- ScZrIr2 [P4/mmm]: MACE-MPA-0 (machine-learned potential) (remark: doubtful: it relaxed to a cell whose proportions differ from the given one's by over 8%) lowest optical-branch frequency at the BZ center (negative for an imaginary mode) 74.92 cm^-1
- antiperovskite La3InO [Pm-3m], +0.75% uniaxial strain along [110]: DFT-PBEsol lowest optical-branch frequency at the BZ center (negative for an imaginary mode) 85.40 cm^-1
- boron nitride(110) [F-43m], terminated by a half layer of BN, with BN beneath: DFT-r2SCAN filled surface-state level above E$_v$ 0.55 eV, offset of the empty surface band minimum below the bulk CBM 1.22 eV, directionally averaged tensile surface stress 2.8 N/m
- P63/mmc Ti(10-10) on P63mc MgTe(10-10): r2SCAN+rVV10 with HSE06 band edges (remark: this method failed a lab check: a barrier's change between two metals on one substrate) n-type barrier height 0.814 eV, p-type barrier height 2.30 eV